DFT results

With r2SCAN+U, we obtain for ZrTi2O5 [P21/c] a largest atomic moment of 0.65 μB and a lead of parallel spins over the best other order of -14 meV per magnetic atom.
With r2SCAN, we obtain for TiPdPtCu [I-4m2] a reflectance (450 nm) of 53 %, a reflectance (550 nm) of 57 %, a reflectance (633 nm) of 56 % and a reflectance (650 nm) of 56 %.
With r2SCAN, we obtain for trimolybdenum silicide [I-42m] a magnetic moment of 0.00 μB/atom.
With r2SCAN, we obtain for NaTl2AsO4 [P21/m] a calculated band gap of 3.23 eV.
Calculations on C5H8NO8PSr2 [P-1] with r2SCAN+rVV10 yield an electrons per atom (filled shells, C 2p) of 2.5, a band centre from the valence band top (filled shells, C 2p) of -5.43 eV, an electrons per atom (filled shells, P 3p) of 1.2, a band centre from the valence band top (filled shells, P 3p) of -5.13 eV, an electrons per atom (filled shells, O 2p) of 4.9 and a band centre from the valence band top (filled shells, O 2p) of -3.09 eV.
With r2SCAN, we obtain for Ti4VN [Cmc21] a resistivity times mean free path along worst axis of 29.8 ×10⁻¹⁶ Ω m² and a spin polarisation of current of 11 %.
With r2SCAN, we obtain for Cu5Zn4Te3O18 [C2/c] a density of 6.17 g/cm³, an energy above competing phases of 31 meV/atom and a cohesive energy of 3.89 eV/atom.
Calculations on holes in Li2SnTeO6 [Pnn2] with HSE06 with spin–orbit coupling yield a Seebeck coefficient at 600 K (doping 1e+18 per cm³) of 741 μV/K, a Seebeck coefficient at 600 K (doping 1e+19 per cm³) of 543 μV/K, a Seebeck coefficient at 600 K (doping 1e+20 per cm³) of 346 μV/K and a Seebeck coefficient at 600 K (doping 1e+21 per cm³) of 160 μV/K.
With MACE-MPA-0+D3(BJ) (machine-learned potential), we obtain for In2TaNbO8 [P2] a volume of 12.4 Å³/atom.
Calculations on Cr2FeIrN [Pmm2] with r2SCAN with spin–orbit coupling yield an orbital moments (spins along c, Fe) of 0.040 μB.
Calculations on Sn2Si3 [C2/m] with r2SCAN yield a volume of 25.4 Å³/atom.
Calculations on the Cu3Au (111)/Ru-ended RuSi (111) (caesium chloride type) interface with r2SCAN+rVV10 yield a work of separation of 2.88 J/m², a work of adhesion (at most twice the metal's surface energy) of 2.88 J/m², a contact angle of 40 degrees and a spacing of 1.70 Å.